Simulation summary

Task: estimate the r²SCAN+U+rVV10 result for Mn3Si4O12 (P4/nbm, #125).
Answer: theoretical VBM–CBM gap 1.73 eV